the mercury beryllium telluride HgBeTe2 [I-42d] was studied in Boltzmann equation in r2SCAN, where its wave-like tunneling fraction of the lattice thermal conductivity at 300 K calculated with r2SCAN equals 5.26 %, its ratio of κL in the most conductive direction to that in the least conductive at 300 K (Boltzmann transport, r²SCAN) equals 1.10, its lowest directional κL at 300 K (r2SCAN, phonon BTE) equals 1.56 W m⁻¹ K⁻¹, its mode-averaged phonon linewidth normalized by frequency at 300 K with the r2SCAN meta-GGA equals 2.5 % and its average lattice thermal conductivity at 300 K from the Boltzmann transport equation with r2SCAN equals 1.66 W m⁻¹ K⁻¹.